Simulation summary

When InAl3BP5 (space group #8) is calculated with HSE, the average P-site bond length (first coordination sphere) is 2.281 Å.